{"compound": "TiRhBi", "space_group": "F-43m", "method": "DFT-r2SCAN", "binding energy Eb of the Frohlich hole polaron [meV]": 10, "electron Fröhlich polaron binding energy [meV]": 9}
{"compound": "Zr5Ru4In", "space_group": "P4/mmm", "method": "DFT-r2SCAN", "G [GPa]": 68.8, "Young's modulus (Y) [GPa]": 180, "Poisson ratio": 0.30, "crystallographic density Dx [g/cc]": 8.84, "B [GPa]": 149, "universal elastic anisotropy (AU)": 0.72}
{"compound": "CrRh2S4", "space_group": "P4_122, tetragonal", "method": "DFT-r2SCAN", "net spin moment [μB/atom]": 0.00}
{"compound": "CuCo3(PO4)4", "space_group": "Pm, monoclinic", "method": "r2SCAN+U", "F_vib including zero-point energy at 50 K [meV/atom]": 90, "F_vib including zero-point energy at 100 K [meV/atom]": 89, "F_vib including zero-point energy at 200 K [meV/atom]": 82, "F_vib including zero-point energy at 298 K [meV/atom]": 69, "F_vib including zero-point energy at 600 K [meV/atom]": -3, "F_vib including zero-point energy at 1000 K [meV/atom]": -149}
{"compound": "Ca2LaCu2GaO7", "space_group": "Ima2, orthorhombic", "method": "r2SCAN+U", "formation energy from the elements [eV atom⁻¹]": -2.40}
{"compound": "BaRhGa", "space_group": "P4/nmm, tetragonal", "method": "DFT-HSE06", "formation energy from the elements [eV atom⁻¹]": -0.72}
{"compound": "AgBiF4", "space_group": "P4/mmm, tetragonal", "system": "H_{i} center, in the growth limit that most favours this defect", "method": "r2SCAN with HSE06 band edges", "energy of formation for net charge -1 with the electron chemical potential at the VBM [eV]": 5.38}
{"compound": "zinc gallium oxide glass (Ga/(Zn+Ga) = 0.33)", "method": "r2SCAN+rVV10", "remark": "a learned potential made the glass; this method failed its lab check; its conductivities tend to be low", "100 K thermal conductivity by the Allen-Feldman (AF) method [W/m·K]": 0.481, "150 K thermal conductivity by the Allen-Feldman (AF) method [W/m·K]": 0.613, "200 K thermal conductivity by the Allen-Feldman (AF) method [W/m·K]": 0.699, "250 K thermal conductivity by the Allen-Feldman (AF) method [W/m·K]": 0.756, "400 K thermal conductivity by the Allen-Feldman (AF) method [W/m·K]": 0.844, "500 K thermal conductivity by the Allen-Feldman (AF) method [W/m·K]": 0.870}
{"compound": "PtIr2(NH3)10Cl10", "space_group": "C2/m, monoclinic", "method": "r2SCAN+rVV10", "mean atoms-in-molecules (AIM) basin volume for Pt [Å³]": 14.2, "mean atoms-in-molecules (AIM) basin volume for Ir [Å³]": 14.5, "mean atoms-in-molecules (AIM) basin volume for N [Å³]": 13.5, "mean atoms-in-molecules (AIM) basin volume for H [Å³]": 3.3, "mean atoms-in-molecules (AIM) basin volume for Cl [Å³]": 28.9}
{"compound": "Cmcm YGe(010) on Pm-3m VIr3(110)", "method": "r2SCAN+rVV10", "interfacial work of separation [J m⁻²]": 4.24, "minimum interfacial distance [angstrom]": 2.49, "Φ(YGe) − Φ(VIr3) [eV]": -2.12}
{"compound": "Ta5Te8", "space_group": "C2/m, monoclinic", "method": "r2SCAN+rVV10", "occupation n_5d per Ta atom": 4.1, "tantalum 5d band centre (filled states only, Fermi level at zero) [eV]": -2.53, "occupation n_5s per Te atom": 1.8, "tellurium 5s band centre (filled states only, Fermi level at zero) [eV]": -11.80, "occupation n_5p per Te atom": 4.3, "tellurium 5p band centre (filled states only, Fermi level at zero) [eV]": -3.49}
{"compound": "Sn5SiC4", "space_group": "Cm, monoclinic", "method": "DFT-PBEsol", "formation energy from the elements [eV atom⁻¹]": 0.64}
{"compound": "Fe2CoGe", "space_group": "P4/mmm, tetragonal", "system": "under biaxial strain of +0.5% in the (100) plane", "method": "HISS", "computed Eg [eV]": 0.00}
{"compound": "1L-MoSi2N4/1L-In2Se3-tet", "method": "r2SCAN+rVV10 with HSE06 band edges", "remark": "this method failed a lab check: barrier for holes", "valence band offset Ev(In2Se3-tet) − Ev(MoSi2N4) [eV]": 0.499}
{"compound": "Y4Zr3O12", "space_group": "P-1, triclinic", "method": "DFT-r2SCAN", "stiffness coefficient c24 [GPa]": 7.1, "stiffness coefficient c25 [GPa]": -7.5, "stiffness coefficient c26 [GPa]": 2.8, "stiffness coefficient c34 [GPa]": 18.5, "stiffness coefficient c35 [GPa]": -4.1, "stiffness coefficient c36 [GPa]": -7.3}
{"compound": "TlHg3O2F3(0001)", "space_group": "P6_3mc, hexagonal", "method": "r2SCAN+rVV10", "remark": "perhaps lowered by a distortion", "surface energy per unit area [J m⁻²]": 0.36}